Calculated properties

| compound | symmetry | functional | result |
|---|---|---|---|
| Ag2AlTe3 | Cc | r²SCAN+rVV10 | energy above the convex hull 61 meV atom⁻¹; cohesive energy of the solid 3.16 eV atom⁻¹; Fermi-level density of states 0.54 per eV per atom; bare electronic specific heat coefficient γ 7.62 mJ/(mol K²); ρ 5.71 g/cc; DFT+SOC formation energy -0.223 eV atom⁻¹ |
| Mg-Rh compound Mg11Rh2 | I-43m | DFT (r2SCAN) | energy above the convex hull 6 meV atom⁻¹; cohesive energy of the solid 2.52 eV atom⁻¹; Fermi-level density of states 0.45 per eV per atom; bare electronic specific heat coefficient γ 13.7 mJ/(mol K²); ρ 3.13 g/cc |
| rubidium antimonide (RbSb2) | C2/m | r²SCAN+rVV10 | phonon entropy at 50 K 37.8 J/(mol K); phonon entropy at 100 K 76.5 J/(mol K); phonon entropy at 200 K 123.9 J/(mol K); phonon entropy at 298 K 153.0 J/(mol K); phonon entropy at 600 K 204.6 J/(mol K); phonon entropy at 1000 K 242.7 J/(mol K) |
| GeV2S4 | C2/m | DFT (r2SCAN) | energy above the convex hull 92 meV atom⁻¹; cohesive energy of the solid 4.47 eV atom⁻¹; Fermi-level density of states 0.14 per eV per atom; bare electronic specific heat coefficient γ 2.24 mJ/(mol K²); ρ 3.93 g/cc |
| YFeGe3 | I4mm | DFT (r2SCAN) | energy above the convex hull 97 meV atom⁻¹; cohesive energy of the solid 4.43 eV atom⁻¹; Fermi-level density of states 0.41 per eV per atom; bare electronic specific heat coefficient γ 4.80 mJ/(mol K²); ρ 6.79 g/cc |
| Nb-V-Rh compound Nb6VRh | I4/mmm | DFT (r2SCAN) | energy above the convex hull 47 meV atom⁻¹; cohesive energy of the solid 6.22 eV atom⁻¹; Fermi-level density of states 0.73 per eV per atom; bare electronic specific heat coefficient γ 13.68 mJ/(mol K²); ρ 8.75 g/cc |
| La-Pd-Au compound La2PdAu2 | C2/m | DFT (r2SCAN) | energy above the convex hull 0.0 meV atom⁻¹; cohesive energy of the solid 4.66 eV atom⁻¹; Fermi-level density of states 0.56 per eV per atom; bare electronic specific heat coefficient γ 6.55 mJ/(mol K²); ρ 10.27 g/cc; DFT+SOC formation energy -0.914 eV atom⁻¹ |
| Au3Zn | - | DFT (r2SCAN) | ΔV/V on formation from the elements -0.83 %; heat of formation (ΔH_form) -58.12 kJ/mol; energy relative to competing phases -15.52 kJ/mol; elastic modulus (E) 88.900 GPa; bulk modulus (K) 143.7 GPa; polycrystalline shear modulus 31.8 GPa |